Simulation summary

- 2H-tantalum(IV) sulfide, freestanding sheet, layer count 1: LDA cleavage energy 0.23 J/m²
- Janus SSeSn in P3m1, trigonal, freestanding sheet, layer count 1: PBE+D3 cleavage energy 0.29 J/m²
- Mo2SeS3 in Cm, sheet, 1 layer: PET-OMat-S+D3(BJ) (machine-learned potential) cleavage energy 0.50 J/m²
- BiSbTe3 in P2/m, monoclinic, freestanding sheet, layer count 1: PBE+D3(BJ) cleavage energy 0.47 J/m²
- B4N3P in R-3m, sheet, 2 layers: PBE+D3(BJ) cleavage energy 0.31 J/m²
- Bi2Te2S in R3m, sheet, 2 layers: PBE+D3(BJ) cleavage energy 0.51 J/m²
- Se4SnTa in P2/m, monoclinic, freestanding sheet, 2L: PBE+D3(BJ) cleavage energy 0.46 J/m²
- MoSSe in Cm, monoclinic, freestanding sheet, 5L: MACE-MPA-0+D3(BJ) (machine-learned potential) cleavage energy 0.56 J/m²
- WSSe in P-3m1, sheet, 4 layers: LDA cleavage energy 0.21 J/m²
- 1T-PtSSe, freestanding sheet, 4L: PBE+D3(BJ) cleavage energy 0.75 J/m²
- 3R-tungsten disulphide in R3m, rhombohedral, freestanding sheet, layer count 1: rev-vdW-DF2 cleavage energy 0.39 J/m²
- WS3 (tungsten trisulphide) in P4/ncc, tetragonal, freestanding sheet, 3L: r2SCAN+D3(BJ) cleavage energy 0.38 J/m²